{"compound": "lithium tin bismuth antimonide LiSnBi2Sb", "space_group": "R-3m, rhombohedral", "method": "r2SCAN+rVV10", "net moment [μB/atom]": 0.00}
{"compound": "36H-silicon carbide", "system": "shear strain of +6.75% between the [0001] and [11-20] directions", "measured": "unstrained SiC (α, P63mc): electron mass 0.62 m_e (weighted average over directions)", "method": "HSE06", "mean electron mass [m_e]": 0.54}
{"compound": "iron cobalt boride FeCoB2", "space_group": "Amm2, orthorhombic", "method": "PET-OMat-S (machine-learned potential)", "lowest optical phonon at the zone centre (negative if imaginary) [cm⁻¹]": 218.4}
{"compound": "rubidium strontium iodide RbSrI3", "space_group": "Cmcm, orthorhombic", "method": "HSE06", "theoretical band gap [eV]": 4.79}